Simulation summary

DFT-r2SCAN predicts that triclinic W3ZnK4O12 (P-1) has a 44 component of the elastic stiffness tensor in Voigt notation of 13.9 GPa, a 55 component of the elastic stiffness tensor in Voigt notation of 12.8 GPa, a 66 component of the elastic stiffness tensor in Voigt notation of 12.3 GPa, a 14 component of the elastic stiffness tensor in Voigt notation of 3.7 GPa, a 15 component of the elastic stiffness tensor in Voigt notation of 0.4 GPa and a 16 component of the elastic stiffness tensor in Voigt notation of -3.3 GPa.
DFT-r2SCAN gives CsMgF3 (Pm-3m) an electron DOS effective mass of 0.45 mₑ, an effective density of states at the conduction band edge at 300 K of 7.5e+18 cm^-3, an energy separation to the next conduction band of 1.29 eV, a mh of 2.8 mₑ, a density of states effective mass of holes of 12 mₑ and an effective density of states for holes at T = 300 K of 9.9e+20 cm^-3.
r2SCAN+rVV10 gives a (001) slab of monoclinic CH3CoNa3O7P2 (P21/m) (terminated by 2 Na, with O beneath) a surface energy of 0.69 J/m2.
r2SCAN+rVV10 predicts that amorphous 47.5ZrO2–42TiO2–10.5Nb2O5 (mol%) (remark: a learned potential made the glass; this method failed its lab check; its conductivities tend to be low) has an Allen-Feldman thermal conductivity at 300 K of 1.03 W/m-K and a thermal diffusivity a (T = 300 K) of 0.412 mm²/s.
r2SCAN+rVV10 predicts that C14H12Cl2Te2 (C2/c) has an EFG Vzz (Te) of -91.5 ×10²¹ V/m², an electric field gradient asymmetry η at the tellurium nucleus of 0.39, an EFG Vzz (Cl) of 34.1 ×10²¹ V/m², an electric field gradient asymmetry η at the chlorine nucleus of 0.00, a Cl NQCC (absolute value) of 67.3 MHz and a highest NQR transition frequency for Cl of 33.7 MHz.
DFT-PBEsol gives hexagonal CoCrGe (P63/mmc) a minimum optical phonon frequency ω_min at the Γ point (imaginary modes negative) of 91.23 1/cm.
r2SCAN shifted to the HSE06 gap gives cubic Cs2LiCoC6N6 (Fm-3m) an absorption threshold for vertical transitions at α = 10 μm⁻¹ of 7.57 eV, an optical absorption coefficient for vertical transitions at a wavelength of 589 nm of 0.00 per μm and an ideal solar cell efficiency for a 0.5 μm thick absorber with direct absorption only of 0.0 %.
r2SCAN + spin-orbit coupling gives monoclinic ZrCu2Se2S (C2/m) (remark: The undoped crystal's own electrons and holes change the coefficient by 10 μV/K or more up to 10¹⁸ per cm³ at 600 K and up to 10¹⁹ at 900 K, and the second set's often at heavier doping and lower temperature too. Those values hang on the gap, and on giving electrons and holes the same relaxation time. r2SCAN usually makes a gap too narrow) an undoped conductivity-to-relaxation-time ratio in the third most conductive principal direction at 300 K of 3.4e-06 ×10¹⁸ per Ω m s, an undoped conductivity-to-relaxation-time ratio in the third most conductive principal direction at 600 K of 0.0040 ×10¹⁸ per Ω m s and an undoped conductivity-to-relaxation-time ratio in the third most conductive principal direction at 900 K of 0.053 ×10¹⁸ per Ω m s.